{"formula": "AuCl3", "sg": "P21/c", "case": "-1% uniaxial strain along [100]", "xc": "rev-vdW-DF2", "elastic strain energy [meV/atom]": 0.165, "uniaxial stress (tension positive) [GPa]": -0.182}
{"formula": "monoclinic SnMgP₂O₈", "sg": "No. 12", "case": "(010) biaxial strain, ε = +0.5%", "xc": "MACE-MPA-0 (machine-learned potential)", "elastic strain energy [meV/atom]": 0.244, "average in-plane normal stress (+ tensile, − compressive) [GPa]": 0.644}
{"formula": "orthorhombic Ti₂AgAl₃ intermetallic", "sg": "No. 65", "case": "+1.5% biaxial strain in (010), no Poisson relaxation", "xc": "EAM (force field)", "remark": "doubtful: it relaxed to a cell whose proportions differ from the given one's by over 8%", "elastic strain energy [meV/atom]": 3.291, "average in-plane normal stress (+ tensile, − compressive) [GPa]": 1.948}
{"formula": "alpha-plumbic oxide", "sg": "No. 60", "case": "uniaxial strain ε = +0.8% along [001]", "xc": "PET-OMAD-S (machine-learned potential)", "elastic strain energy [meV/atom]": 0.313, "uniaxial stress (tension positive) [GPa]": 0.898}